First-principles data

We ran r²SCAN on HfTaTi2O8 [C2/m, no. 12] and found that its unit-cell volume (Z = 2) is 273.3 Å³ and its volume per atom is 11.39 Å³.